Compound, Symmetry, System, Method, Remark, Result
Pm-3m TmTl(111) on P21/c Ag2SiS3(10-1), -, -, r2SCAN+rVV10, this method failed a lab check: work of separation, interface separation energy 1.43 J/m²
CaLiSeF, P4/nmm, -, GGA-PBEsol, -, elastic constant C33 85.92 GPa; elastic constant C44 33.94 GPa; Poisson's ratio (Voigt–Reuss–Hill average) 0.246; longitudinal sound speed in the polycrystalline material 5.258 km/s; polycrystalline shear wave velocity 3.051 km/s; Debye temperature derived from elastic moduli 394.7 K
KCaBe2(BO3)2F, P-31c, electrons in the conduction band, HSE06 with spin–orbit coupling, -, 600 K Seebeck coefficient when doped to 1e+18 carriers per cubic centimeter -513 μV K⁻¹; 600 K Seebeck coefficient when doped to 1e+19 carriers per cubic centimeter -318 μV K⁻¹; 600 K Seebeck coefficient when doped to 1e+20 carriers per cubic centimeter -143 μV K⁻¹
TiIrPdZn, I-4m2, -, r²SCAN, -, absorptive part of the interband relative permittivity at 0.5 eV 24; absorptive part of the interband relative permittivity at 0.75 eV 28; absorptive part of the interband relative permittivity at 1 eV 24; absorptive part of the interband relative permittivity at 1.25 eV 23; absorptive part of the interband relative permittivity at 1.5 eV 24; absorptive part of the interband relative permittivity at 2 eV 25